Simulation summary

formula, space group, theory, result
Sr4Zn, Cmcm, r²SCAN, largest atomic moment 0.07 μB; magnetisation 0.00 T; size of the spin polarisation at Fermi level 0.00 %; lead of parallel spins over the best other order -4 meV per magnetic atom
C26H32N2O13, C2, r²SCAN+rVV10, hole mass (along b) 5.2 m_e
GaIn₃Sc₁₂, No. 123, r²SCAN, nearest neighbours (Sc–Ga) 3.11 Å; nearest neighbours (Sc–Sc) 3.11 Å; nearest neighbours (Sc–In) 3.18 Å
Co₃Ir₄Rh₂, No. 12, r²SCAN, elastic constant (C44) 185 GPa; elastic constant (C55) 134 GPa; elastic constant (C66) 125 GPa; elastic constant (C15) 34.9 GPa; elastic constant (C25) 24.7 GPa; elastic constant (C35) -65.4 GPa